Simulation summary

2H-tungsten disulfide, cobalt at an interstitial site (Coᵢ)
functional: HSE06
remark: further charges may be stable
avg. phonon energy (h⁺ capture at q = 0): 42 meV
emission linewidth at 300 K for hole capture by the 0 charge state: 0.33 eV